Simulation summary

YAgGeTe3 [R3m, No. 160]; r2SCAN; conventional cell volume (hexagonal axes): 555.8 Å³; number of atoms in the cell: 18; volume per atom: 30.88 Å³
C [R-3, No. 148]; AM05; conventional cell volume (hexagonal axes): 132.5 Å³; number of atoms in the cell: 24
Al4NP2As [Pmm2]; vdW-DF2; conventional cell volume: 156.5 Å³; number of formula units Z: 1
Hf2CSn MAX phase [P63/mmc, No. 194]; PBEsol; conventional cell volume (Z = 2): 135.6 Å³